DFT results

rev-vdW-DF2 run on GeI₃ (R-3) finished: net moment per formula unit = 0.00 μB
r2SCAN+rVV10 run on PbSnSe₂ (Pmc2₁) finished: net moment = 0.00 μB/formula unit
r2SCAN+rVV10 run on Sr3Ga2F8 (I4/mmm) finished: net moment per formula unit = 0.00 μB
r2SCAN+rVV10 run on CaB₂C₂ (I4/mcm) finished: total spin moment = 0.00 μB/formula unit
r²SCAN run on SnGeTe₂ (P2₁/c) finished: magnetic moment = 0.00 μB/formula unit
r²SCAN run on LaMnSbO6 (Pna21) finished: magnetic moment = 0.00 μB per formula unit
r²SCAN run on Cr3Fe (P4/mmm) (remark: the magnetic order is undecided) finished: net moment per formula unit = 1.99 μB
r²SCAN run on CeMn4Al8 (I4/mmm) finished: net magnetic moment = 0.00 μB/formula unit
r²SCAN run on YFeO₃ (R3c) finished: magnetic moment = 0.00 μB per formula unit
r²SCAN run on HgF2 (Pnma) finished: net magnetic moment = 0.00 μB/formula unit
r²SCAN run on PrMg₂PdSb (I4/mmm) (remark: 4f moments left out) finished: net moment per formula unit = 0.00 μB
r²SCAN run on Ba₂Ca₄Co₆I₃ (P-6m2) (remark: the magnetic order is undecided) finished: net moment = 2.27 μB/formula unit
r2SCAN+rVV10 run on Ag3SbS4 (Pmn21) finished: net magnetic moment = 0.00 μB per formula unit
MVS run on Y₅MoWS₁₂ (C2) (remark: doubtful: a missing or small moment may come from starting with too little spin, or none; another spin order may be lower) finished: magnetic moment = 0.99 μB per formula unit
GGA-PBE run on PbPt2Te3 (P3m1) finished: total magnetic moment = 0.00 μB per formula unit
r²SCAN run on antifluorite Be₂B finished: magnetic moment = 0.00 μB/formula unit
r²SCAN run on trigonal KLiSO₄ finished: net moment = 0.00 μB/formula unit
r²SCAN run on CaFe₂ScN₃ (P2/m) finished: total magnetic moment = 0.00 μB per formula unit
r²SCAN run on Mn2RhTe6 (P21/c) finished: net magnetic moment = 0.00 μB/formula unit
r2SCAN+rVV10 run on Co₅Al₄Ge (P4/mmm) (remark: other calculations of this phase find no net moment) finished: total magnetic moment per formula unit = 1.75 μB
r²SCAN run on Mn2GaC (R3m) finished: total magnetic moment = 0.00 μB per formula unit
GGA-PBE run on CoFe (R-3m) finished: total magnetic moment = 3.99 μB/formula unit
GGA-PBEsol run on TaNbCo4 (F-43m) (remark: doubtful) finished: total spin moment = 0.53 μB per formula unit
GGA-PBEsol run on cubic perovskite BaRuO₃ (Pm-3m) finished: magnetic moment = 1.23 μB per formula unit